First-principles data

LiBaAs in P4/nmm
functional: SevenNet-l3i5 (machine-learned potential)
cell volume: 162.7 Å³
number of formula units Z: 2

YAlSc8N10 in Cmmm
functional: PET-OMat-S (machine-learned potential)
cell volume V (40 atoms): 465.5 Å³

CaZnHf2O6 in P4/mmm
functional: GGA-PBEsol
volume of the unit cell (10 atoms): 132.6 Å³

WSnO<sub>4</sub> in P4/mmm
functional: GGA-PBE
unit cell volume: 64.96 Å³
number of formula units Z: 1
volume per atom: 10.83 Å³

ZrTiV<sub>2</sub>N<sub>2</sub> in Pm
functional: GGA-PBEsol
unit-cell volume: 71.33 Å³
number of formula units Z: 1
volume per atom: 11.89 Å³

spinel cobalt ferrite in Fd-3m
functional: MACE-MPA-0 (machine-learned potential)
conventional cell volume: 635.7 Å³
number of formula units Z: 8

AgLa$_{2}$Tb in P4/mmm, #123
functional: GGA-PBEsol
unit cell volume (Z = 1): 116.2 Å³
volume per atom: 29.05 Å³

AgCo<sub>2</sub>O<sub>4</sub> in Imma
functional: r2SCAN+U
unit cell volume (28 atoms): 285.6 Å³
volume per atom: 10.20 Å³

MgZnC<sub>2</sub>N<sub>4</sub> in P2/m
functional: GGA-PBEsol
volume of the unit cell (8 atoms): 85.29 Å³

Cu<sub>2</sub>Au<sub>7</sub> in P-31m
functional: GGA-PBEsol
unit cell volume: 143.5 Å³
number of formula units Z: 1

Sc<sub>4</sub>ZrN<sub>2</sub> in P3m1
functional: r²SCAN
unit-cell volume (Z = 1): 118.4 Å³

HgBiAs in C2/m
functional: r2SCAN+rVV10
unit cell volume (12 atoms): 317.2 Å³